Calculated properties

## Mg2In in #71
r2SCAN results
energy above the convex hull: 21 meV/atom
atomisation energy per atom: 2.05 eV/atom
N(E_F): 0.32 per eV per atom
Sommerfeld parameter γ from the bare DOS at E_F: 2.25 mJ/(mol K²)
crystal density: 4.01 g/cm3

## BaCeZn2Si2 in P-3m1
r2SCAN results
energy above the convex hull: 0.0 meV/atom
atomisation energy per atom: 3.62 eV/atom
N(E_F): 0.64 per eV per atom
Sommerfeld parameter γ from the bare DOS at E_F: 9.00 mJ/(mol K²)
crystal density: 5.33 g/cm3

## Y3Ni2Pd in P4/mmm
r2SCAN results
energy above the convex hull: 55 meV/atom
atomisation energy per atom: 4.80 eV/atom
N(E_F): 0.64 per eV per atom
Sommerfeld parameter γ from the bare DOS at E_F: 9.06 mJ/(mol K²)
crystal density: 6.83 g/cm3

## Sr2CuMnO3S in #129
r2SCAN results
energy above the convex hull: 39 meV/atom
atomisation energy per atom: 5.00 eV/atom
N(E_F): 0.14 per eV per atom
Sommerfeld parameter γ from the bare DOS at E_F: 2.56 mJ/(mol K²)
crystal density: 5.29 g/cm3